Simulation summary

Sr2OI2 (Cmmm); DFT-PBE; conventional cell volume 319.3 Å³; number of atoms in the cell 10; volume per atom 31.93 Å³
MgTiAuAg (F-43m); DFT-PBEsol; conventional cell volume 269.2 Å³; number of atoms in the cell 16; volume per atom 16.83 Å³
Cs2Li2SnCl6 (C2/m); r2SCAN+rVV10; conventional cell volume 672.3 Å³; number of atoms in the cell 22; volume per atom 30.56 Å³
Zn2SnSiO6 (P21/c); DFT-PBEsol; conventional cell volume (20 atoms) 192.8 Å³